Calculations on RbPaSe2Cl [P21/m] with r²SCAN+rVV10 yield a net magnetic moment of 0.0 μB per atom.
Calculations on orthorhombic CeFe3B2 [Cmmm, no. 65] with DFT (r2SCAN) yield an interband ε2 (0.5 eV) of 52, an interband ε2 (0.75 eV) of 43, an interband ε2 (1 eV) of 36, an interband ε2 (1.25 eV) of 38, an interband ε2 (1.5 eV) of 32 and an interband ε2 (2 eV) of 23.
With DFT (r2SCAN), we obtain for orthorhombic Mn3Co [Immm, no. 71] an elastic constant (C44) of 33.3 GPa, an elastic constant (C55) of 128 GPa and an elastic constant (C66) of 121 GPa.
With r²SCAN+rVV10, we obtain for rhombohedral CaYTe2 [R-3m, no. 166] a colour CIELAB (L*) of 43, a colour CIELAB (a*) of 2, a colour CIELAB (b*) of -15 and a colour CIELAB (C*) of 15.